First-principles data

Gd3Y3Fe23 (R3m); PBE+U; unit-cell volume (hexagonal axes): 1311 Å³; number of formula units Z: 3
InAl3Ga2As6 (P3m1); GFN1-xTB (tight binding); unit cell volume (12 atoms): 275.3 Å³